Calculated properties

Task: estimate the HSEsol result for MoAl in P4/mmm.
Answer: unit-cell volume 29.66 Å³, number of atoms in the cell 2 and volume per atom 14.83 Å³